Formula & Symmetry & Method & Density of states at the Fermi level [per eV per atom] \\
\hline
CaRhP$_{2}$O$_{7}$ & #74 & r2SCAN meta-GGA & 0.14 \\
Ta$_{6}$VMo$_{5}$ & #71 & r2SCAN meta-GGA & 0.63 \\
La$_{5}$Pt$_{2}$Ge$_{5}$ & #12 & r2SCAN meta-GGA & 0.42 \\
Cu$_{2}$Zn$_{4}$Al & #65 & r2SCAN meta-GGA & 0.20 \\
AgCu$_{3}$Ni$_{4}$O$_{12}$ & #204 & r2SCAN+U & 0.64 \\
Pd$_{3}$PtZn & #15 & r2SCAN meta-GGA & 1.15 \\
Pd$_{5}$Al$_{2}$ & #62 & r2SCAN meta-GGA & 0.26 \\
Ca$_{2}$YAu$_{6}$ & #12 & r2SCAN meta-GGA & 0.37 \\
SrAuSi$_{2}$ & #11 & r2SCAN meta-GGA & 0.23 \\
Ca$_{6}$Pt$_{5}$Au & #71 & r2SCAN meta-GGA & 0.15 \\
TmNiIn & #189 & r2SCAN meta-GGA & 0.80 \\
elemental magnesium & #194 & r2SCAN meta-GGA & 0.44 \\
La$_{2}$Rh$_{5}$Ga$_{2}$Sn & #127 & r2SCAN meta-GGA & 0.29 \\
YbHgF$_{4}$ & #123 & r2SCAN meta-GGA & 0.96 \\
Dy3Ru4Si12 & Cmce & r2SCAN meta-GGA & 0.21 \\
Ta6Ni16Ge7 & Fm-3m & r2SCAN meta-GGA & 0.62 \\
Mg3PdSn & Pmma & r2SCAN meta-GGA & 0.28 \\
Fe$_{2}$Ga & #194 & r2SCAN meta-GGA & 0.63 \\
Au12Zn6Ge & R-3 & r2SCAN meta-GGA & 0.26 \\
Pd$_{8}$TeSe$_{2}$ & #12 & r2SCAN meta-GGA & 0.54 \\
ZrOsP & #189 & r2SCAN meta-GGA & 0.67 \\
Fe$_{2}$Co$_{5}$Si & #55 & r2SCAN meta-GGA & 0.53 \\
Ca$_{3}$AuSn$_{2}$ & #123 & r2SCAN meta-GGA & 0.44 \\
Au$_{5}$Zn$_{4}$In & #123 & r2SCAN meta-GGA & 0.23 \\
AlBi3Hf2 & P-4m2 & r2SCAN meta-GGA & 0.40 \\
Fe2NbSn & Fm-3m & r2SCAN meta-GGA & 0.40 \\
RbTi$_{2}$Cl$_{8}$ & #2 & r2SCAN+U+rVV10 & 0.93 \\
W2Rh5Pt5 & C2/m & r2SCAN meta-GGA & 0.79 \\
Ca$_{2}$Au$_{3}$Ga$_{4}$Al & #115 & r2SCAN meta-GGA & 0.39 \\
VAu$_{8}$ & #139 & r2SCAN meta-GGA & 0.50 \\
Sr$_{3}$In$_{8}$ & #71 & r2SCAN meta-GGA & 0.37 \\
ZrAuZn$_{4}$ & #191 & r2SCAN meta-GGA & 0.39 \\